Simulation summary

Crystal  Space group  Case  Theory  Remark  Result
BaHfSi₃O₉  P-6c2  electron trapped by its own lattice distortion  r2SCAN  -  polaron binding energy 0.24 eV
hafnium zirconate  P-1  electron trapped by its own lattice distortion  r2SCAN  -  polaron binding energy 0.17 eV; depth of the level below the bottom of the conduction band 0.78 eV; strain energy of the distorted lattice 0.61 eV; hopping activation energy E_a 0.08 eV
cadmium orthoarsenate  P2₁/c  electron trapped by its own lattice distortion  r2SCAN  no self-trapped carrier was found  polaron binding energy 0.00 eV
Cu₂HfSe₃  C2/m  hole trapped by its own lattice distortion  r2SCAN  no self-trapped carrier was found  polaron binding energy 0.00 eV
Sr₆ScAl(BO₃)₆  R-3  hole trapped by its own lattice distortion  r2SCAN  -  polaron binding energy 0.92 eV; level position above the VBM 2.22 eV; strain energy of the distorted lattice 1.30 eV
Bi₂Se₂S  Pnma  electron trapped by its own lattice distortion  r2SCAN+rVV10  no self-trapped carrier was found  polaron binding energy 0.00 eV
RbDyO₂  R-3m  electron trapped by its own lattice distortion  r2SCAN  no self-trapped carrier was found  polaron binding energy 0.00 eV
BaAg₂SnSeS₃  P1  hole trapped by its own lattice distortion  r2SCAN+rVV10  no self-trapped carrier was found  polaron binding energy 0.00 eV
elemental boron  Pnnm  electron trapped by its own lattice distortion  r2SCAN  no self-trapped carrier was found  polaron binding energy 0.00 eV
SrAgSF  P4/nmm  electron trapped by its own lattice distortion  r2SCAN  The perfect crystal gains by a distortion that a defect or a carrier set off in another calculation, so it is probably unstable at 0 K, and these numbers are for the undistorted form; no self-trapped carrier was found  polaron binding energy 0.00 eV
BaAgTeF  P4/nmm  electron trapped by its own lattice distortion  r2SCAN+rVV10  no self-trapped carrier was found  polaron binding energy 0.00 eV